First-principles data

Calculations on Fe5Pt3 (Cmmm) with r2SCAN+DMFT at 600 K with a fixed double counting, paramagnetic, with an assumed rate for phonons yield a dc resistivity ρ at T = 600 K (DMFT) of 83 uOhm cm and a S (DMFT, 600 K) of -7.4 μV/K.

With r2SCAN+DMFT at 600 K, paramagnetic, with an assumed rate for phonons, we obtain for ZnRu2O4 (Fd-3m) (double counting: following, bands: r2scan, kelvin: 600) a dc resistivity ρ at T = 600 K (DMFT) of 476 uOhm cm and a S (DMFT, 600 K) of 82 μV/K.

With r2SCAN+DMFT at 600 K with a fixed double counting, paramagnetic, with an assumed rate for phonons, we obtain for Mn2Ga5 (P4/mbm) a dc resistivity ρ at T = 600 K (DMFT) of 159 uOhm cm and a paramagnetic DMFT Seebeck coefficient at 600 K of -3 μV/K.